TaCrIrNi (Pmmm) by HSE06 → magnetic moment per atom 0.52 μ_B/atom
Y6CN2(40-1) surface (C2/m, monoclinic) by r2SCAN+rVV10 → workfunction 3.14 eV
Mn-Ga compound Mn2Ga3 (P4/m, tetragonal), (121) facet by r2SCAN → workfunction 4.40 eV
Mg2Ge3O8 (C2/m, monoclinic), H_i, at the chemical potential limit most favorable to the defect by r2SCAN with HSE06 band edges (remark: further charges may be stable) → ΔE_f(q = +1) with the Fermi energy at the VBM -2.51 eV, ΔE_f(q = -1) with the Fermi energy at the VBM 7.63 eV
Y-Sc-Mg-Zn compound YScMg4Zn2 (P-4m2, tetragonal) by r2SCAN → Drude plasma frequency 4.59 eV, r.m.s. Fermi speed 6.29 ×10⁵ m/s, product of resistivity and mean free path 15.2 ×10⁻¹⁶ Ω m², lowest Drude plasma frequency 4.57 eV, maximum plasma frequency 4.61 eV, ρ × λ (best axis) 15.2 ×10⁻¹⁶ Ω m²
Ta-Nb-Cr-Mo compound TaNbCr4Mo2 (P-4m2, tetragonal) by PET-OMat-S (machine-learned potential) → frequency of the lowest Γ-point optical mode (negative values denote imaginary frequencies) 122.9 cm⁻¹
9R-barium metasilicate by HSE06 → calculated band gap 5.40 eV
cubic Laves phase TaCo2 by PBEsol+DMFT at 600 K with a fixed double counting → minimum of the magnetic-ion character at the VBM and at the CBM (DMFT, 0 if gapless or if the gap is set by a wide band) 0.00 %